Computed values

Within HSE06, monoclinic AlGe [#8] is found to have a unit-cell volume (8 atoms) of 167.2 Å³. Within r2SCAN+SOC, tetragonal Ta2NbMo2Rh [#139] is found to have a unit-cell volume of 394.5 Å³ and a number of atoms in the cell of 24. Within r2SCAN+rVV10, As2O3Te2Cl8 [P-43m] is found to have a unit-cell volume of 871.5 Å³ and a number of atoms in the cell of 30. Within revPBE, vacancy-ordered double perovskite K2PtBr6 is found to have a unit-cell volume of 1303 Å³ and a number of atoms in the cell of 36. orthorhombic TaNbN2 [#44] was studied in PET-OMat-S (machine-learned potential), where its unit-cell volume (8 atoms) equals 88.28 Å³ and its volume per atom equals 11.04 Å³. hexagonal RuIr [#187] was studied in r2SCAN, where its unit-cell volume (Z = 1) equals 27.70 Å³. TaWMoAs3 [P3m1] was studied in r2SCAN, where its unit-cell volume equals 99.29 Å³ and its number of formula units Z equals 1. Within r2SCAN, trigonal Na2Pb7 [#164] is found to have a unit-cell volume (9 atoms) of 301.9 Å³.